First-principles data

At the r2SCAN, harmonic level, the zinc aluminum zirconium nitride ZnAl3ZrN5 (R3m, #160) shows a ratio of the frequencies just above and just below the lowest phonon gap in r2SCAN (1 for a gapless spectrum) of 1, a DFT-r2SCAN zero point energy of 83.5 meV/atom and a S_vib(298 K, r2SCAN) of 141 J/(mol K). According to r2SCAN, harmonic, the titanium vanadium nitride TiV2N (P4/nmm, #129) has a ratio of the frequencies just above and just below the lowest phonon gap in r2SCAN (1 for a gapless spectrum) of 1.44, a DFT-r2SCAN zero point energy of 58.6 meV/atom and a S_vib(298 K, r2SCAN) of 80.0 J/(mol K). In experiments on AlAs (F-43m), the standard entropy is 60.2 J/(mol K) (cubic, 298 K). At the r2SCAN+rVV10, harmonic level, the aluminum arsenide AlAs (element: Al) shows a ratio of the frequencies just above and just below the lowest phonon gap in r2SCAN (1 for a gapless spectrum) of 1.52, a DFT-r2SCAN zero point energy of 44.9 meV/atom, a S_vib(298 K, r2SCAN) of 53.0 J/(mol K), a mean vibration frequency of aluminum atoms with the r²SCAN meta-GGA of 305 cm-1, a mean force constant of Al (r2SCAN) of 163 N/m and a r2SCAN rms vibrational amplitude of Al per Cartesian direction at 0 K of 0.0514 angstrom. According to r2SCAN, harmonic, ordered Na1.5Li0.5BeF4 (C2/c, #15) has a ratio of the frequencies just above and just below the lowest phonon gap in r2SCAN (1 for a gapless spectrum) of 1.05, a DFT-r2SCAN zero point energy of 62.5 meV/atom and a S_vib(298 K, r2SCAN) of 158.2 J/(mol K). According to r2SCAN, harmonic, LaPaO4 (I41/amd) has a ratio of the frequencies just above and just below the lowest phonon gap in r2SCAN (1 for a gapless spectrum) of 1.03, a DFT-r2SCAN zero point energy of 56.4 meV/atom and a S_vib(298 K, r2SCAN) of 133.2 J/(mol K). When In2Te (phase not stated) is measured, the standard entropy is 157 J/(mol K) (298 K). At the r2SCAN+rVV10, harmonic level, the indium telluride In2Te (P-3m1, #164) shows a ratio of the frequencies just above and just below the lowest phonon gap in r2SCAN (1 for a gapless spectrum) of 1, a DFT-r2SCAN zero point energy of 14.3 meV/atom and a S_vib(298 K, r2SCAN) of 155.1 J/(mol K). At the r2SCAN, harmonic level, Zr2As3Se (P4mm, #99) shows a ratio of the frequencies just above and just below the lowest phonon gap in r2SCAN (1 for a gapless spectrum) of 1, a DFT-r2SCAN zero point energy of 30.3 meV/atom and a S_vib(298 K, r2SCAN) of 195.6 J/(mol K). According to r2SCAN, harmonic, stannite-type Cu2ZnSiTe4 has a ratio of the frequencies just above and just below the lowest phonon gap in r2SCAN (1 for a gapless spectrum) of 1.74, a DFT-r2SCAN zero point energy of 27.1 meV/atom and a S_vib(298 K, r2SCAN) of 309.6 J/(mol K). According to r2SCAN, harmonic, ordered W0.25Mo0.75Re (Pmm2, #25) has a ratio of the frequencies just above and just below the lowest phonon gap in r2SCAN (1 for a gapless spectrum) of 1, a DFT-r2SCAN zero point energy of 27.5 meV/atom and a S_vib(298 K, r2SCAN) of 71.8 J/(mol K). At the r2SCAN, harmonic level, antiperovskite La3AlN (Pm-3m, #221) (at: R) shows a ratio of the frequencies just above and just below the lowest phonon gap in r2SCAN (1 for a gapless spectrum) of 1.29, a DFT-r2SCAN zero point energy of 27.7 meV/atom, a S_vib(298 K, r2SCAN) of 193.0 J/(mol K) and a r²SCAN minimum R-point phonon frequency (negative values denote imaginary frequencies) of 29 cm-1. According to r2SCAN, harmonic, HfZrO (P31m) has a ratio of the frequencies just above and just below the lowest phonon gap in r2SCAN (1 for a gapless spectrum) of 1.45, a DFT-r2SCAN zero point energy of 44.7 meV/atom and a S_vib(298 K, r2SCAN) of 79.5 J/(mol K). According to r2SCAN+rVV10, harmonic, the copper magnesium indium telluride CuMg2InTe4 (I-42m, #121) (element: Cu) has a ratio of the frequencies just above and just below the lowest phonon gap in r2SCAN (1 for a gapless spectrum) of 1.09, a DFT-r2SCAN zero point energy of 25.8 meV/atom, a S_vib(298 K, r2SCAN) of 325.6 J/(mol K), a mean vibration frequency of copper atoms with the r²SCAN meta-GGA of 115 cm-1, a mean force constant of Cu (r2SCAN) of 57 N/m and a r2SCAN rms vibrational amplitude of Cu per Cartesian direction at 0 K of 0.0553 angstrom. At the r2SCAN, harmonic level, the thallium aluminum arsenide TlAlAs2 (I-42d, #122) shows a ratio of the frequencies just above and just below the lowest phonon gap in r2SCAN (1 for a gapless spectrum) of 1.49, a DFT-r2SCAN zero point energy of 32.8 meV/atom and a S_vib(298 K, r2SCAN) of 143.6 J/(mol K). According to r2SCAN, harmonic, the nickel silicide Ni2Si3 (P63/mmc, #194) has a ratio of the frequencies just above and just below the lowest phonon gap in r2SCAN (1 for a gapless spectrum) of 1, a DFT-r2SCAN zero point energy of 49.9 meV/atom and a S_vib(298 K, r2SCAN) of 111.5 J/(mol K). At the r2SCAN, harmonic level, Ca2Rh intermetallic (Fm-3m, #225) shows a ratio of the frequencies just above and just below the lowest phonon gap in r2SCAN (1 for a gapless spectrum) of 1, a DFT-r2SCAN zero point energy of 23.1 meV/atom and a S_vib(298 K, r2SCAN) of 122.7 J/(mol K). At the harmonic phonons (r2SCAN, with PBEsol+U's Born charges) level, Zn7Pd(O2)8 (R-3, #148) shows a ratio of the frequencies just above and just below the lowest phonon gap in r2SCAN (1 for a gapless spectrum) of 1.84, a DFT-r2SCAN zero point energy of 65.9 meV/atom, a S_vib(298 K, r2SCAN) of 466 J/(mol K) and a lattice specific heat at 298 K in the harmonic approximation (r2SCAN) of 463 J/(mol K).